First-principles data

When InPd3Sc4(01-18) (R-3m, no. 166) is calculated with r2SCAN, the surface energy γ is 1.24 J m⁻². We ran r2SCAN shifted to the HSE06 gap on La2WC3 (Cmce) and found that its theoretical absorption onset energy minus bandgap is 0.17 eV, its direct optical absorption onset E_onset at 10 μm⁻¹ is 1.15 eV, its direct optical absorption coefficient α at λ = 589 nm is 40 per μm and its limiting efficiency of a 0.5-micrometre-thick solar cell based on the direct absorption spectrum is 8.7 %. When Ga2Np (P6/mmm, no. 191) is calculated with r2SCAN, the magnetic moment is 0.00 μ_B/atom. When MgGa2H2F6 (P-3m1) is calculated with r2SCAN+rVV10, the ΔH_f is -2.40 eV per atom.